| Crystal | Symmetry | Method | Remark | Result |
|---|---|---|---|---|
| NaH3NBr | #4 | MACE-MPA-0+D3(BJ) (machine-learned potential) | - | unit cell volume (12 atoms) 189.1 Å³; volume per atom 15.76 Å³ |
| Ni2SeTe | #187 | PBE | - | unit-cell volume 68.30 Å³; number of formula units Z 1 |
| MoZn2 | #63 | N12 | - | volume of the conventional unit cell (12 atoms) 174.3 Å³ |
| LaCoCu2 | R3m | PET-OMat-S (machine-learned potential) | - | cell volume V (hexagonal axes, 12 atoms) 218.2 Å³; volume per atom 18.19 Å³ |
| RbK2LaBr6 | #146 | LDA | - | unit cell volume (hexagonal axes, Z = 3) 1121 Å³ |
| Ru2Co | #194 | r²SCAN | doubtful | unit cell volume 77.03 Å³; number of atoms in the cell 6 |
| Mg3Pt4Ag2Ga2Bi | #139 | r²SCAN | - | conventional cell volume (Z = 4) 827.5 Å³; volume per atom 17.24 Å³ |
| TaNb2 | I4/mmm | r²SCAN | - | unit cell volume 108.1 Å³; number of formula units Z 2 |
| Zn3SnTe4 | P4/mmm | PET-OMAD-S (machine-learned potential) | - | cell volume (8 atoms) 198.2 Å³ |
| zinc-blende TcN | - | r²SCAN+rVV10 | - | unit cell volume 93.84 Å³; number of atoms in the cell 8 |
| cubic perovskite TlGeI3 | - | TPSS | - | volume of the conventional unit cell 198.5 Å³; number of formula units Z 1 |
| LaPdAgIn | #160 | r²SCAN | - | unit cell volume (hexagonal axes) 282.0 Å³; number of atoms in the cell 12; volume per atom 23.50 Å³ |
| NbIrGe | #187 | MACE-MPA-0 (machine-learned potential) | - | unit cell volume (3 atoms) 46.58 Å³; volume per atom 15.53 Å³ |
| Sr2(O2)F2 | #12 | r²SCAN+rVV10 | - | unit cell volume (12 atoms) 185.9 Å³ |
| Sc6Bi2SbTe3 | #12 | PBEsol | - | volume of the conventional unit cell (24 atoms) 601.3 Å³; volume per atom 25.05 Å³ |
| CsHg2Sb3 | #63 | r²SCAN | - | cell volume 839.5 Å³; number of atoms in the cell 24 |
| AgPbBr3 | #6 | PBEsol | - | unit cell volume (Z = 1) 178.7 Å³ |
| TiNiPd2 | P4/mmm | EAM (force field) | - | volume of the unit cell 59.23 Å³; number of formula units Z 1; volume per atom 14.81 Å³ |
| FeSb2 | #205 | rVV10 | - | volume of the conventional unit cell (12 atoms) 269.3 Å³ |
| Sc6Co2Ru3 | #71 | SOGGA | - | unit cell volume (22 atoms) 365.5 Å³ |
| ZrSi3O8 | #5 | CHGNet 0.3.0+D3(BJ) (machine-learned potential) | - | unit cell volume (24 atoms) 399.6 Å³; volume per atom 16.65 Å³ |
| SrCaHfZrO6 | #216 | r²SCAN | - | cell volume (40 atoms) 555.5 Å³ |
| Ge2Sn2S3Se | #166 | PBEsol | - | unit cell volume (hexagonal axes, 24 atoms) 524.5 Å³ |
| MgHg3 | #221 | PBEsol | - | unit-cell volume 86.31 Å³; number of atoms in the cell 4; volume per atom 21.58 Å³ |
| Ge5S2Se3 | #166 | HISS | - | volume of the unit cell (hexagonal axes, 30 atoms) 632.5 Å³ |
| LiAlSi2O6 | P1 | PBE | - | volume of the conventional unit cell (Z = 2) 309.8 Å³ |
| Sn2SSe | #12 | MACE-MPA-0 (machine-learned potential) | - | cell volume 423.1 Å³; number of formula units Z 4 |
| ScGaN2 | R-3m | optB88-vdW | - | unit-cell volume (hexagonal axes, 12 atoms) 126.7 Å³ |
| Pr3Ni6Si2 | #229 | PBEsol | - | cell volume V (44 atoms) 696.1 Å³; volume per atom 15.82 Å³ |
| Pd3Zn | I4/mmm | PET-OMAD-S (machine-learned potential) | - | volume of the conventional unit cell (8 atoms) 113.5 Å³ |
| tellurohauchecornite (BiNi9TeS8) | - | r²SCAN | - | unit cell volume 286.5 Å³; number of formula units Z 1 |
| Cu3Au-type LiAu3 | - | r²SCAN | - | unit cell volume 65.16 Å³; number of atoms in the cell 4 |